Simulation summary

crystal	space group	method	ΔHf [eV/atom]
MgScPt	I4mm, tetragonal	optPBE-vdW	-0.8
CsFe₂SnBr₈	P1, triclinic	r²SCAN+U+rVV10	-1.0
Ge₃I₄Br₂	P2₁/c, monoclinic	r²SCAN+D4	-0.4
Y2OCl3	C2/m	r²SCAN+rVV10	-3.0
MgNb₂O₄	Pbcm, orthorhombic	r2SCAN	-2.7
ZnAlBS₄	I-4, tetragonal	r2SCAN	-0.9
Sr2NiZn6	P-3m1	r2SCAN	-0.1
AgLi₄NBr₂	R-3m, rhombohedral	PBEsol	-0.7
Fe₂O(BO₃) warwickite	P2₁/c, monoclinic	r²SCAN+U	-2.0
Ti2TaNb2O7(PO4)3	P2/c	r2SCAN	-2.8
PtSi₂As₂	P2₁/c, monoclinic	r²SCAN+rVV10	-0.3
FeMo3S4	P-1	r2SCAN	-0.7
Y₂ScN₃	P-3m1, trigonal	r2SCAN	-2.0
BaCa₂NP	P4/mmm, tetragonal	HSE06	-0.9
Co₅In₂Ni	R3m, rhombohedral	r2SCAN	0.4
CuNiCoS₄	Imma, orthorhombic	r2SCAN	-0.5